La5Ni2Te (I4/mcm) by DFT (r2SCAN) => worst-axis ρ_0λ 28.9 ×10⁻¹⁶ Ω m²
Bi12FeO20 (I222), 300 K by r²SCAN+U => lattice contribution to the thermal conductivity parallel to a 0.84 W/m-K, κ_L along b 0.86 W/m-K, κ_L,c 0.91 W/m-K
Cs3ReF8 (P63mc) by hybrid DFT (HSE06) => calculated minimum direct band gap 4.10 eV
Ba3SnO5 (I4/mcm), electrons by r²SCAN with spin–orbit coupling => maximum power factor per unit relaxation time (PF/τ) at 300 K 2.8 ×10¹⁰ W/(m K² s), maximum power factor per unit relaxation time (PF/τ) at 600 K 7.6 ×10¹⁰ W/(m K² s), maximum power factor per unit relaxation time (PF/τ) at 900 K 13 ×10¹⁰ W/(m K² s)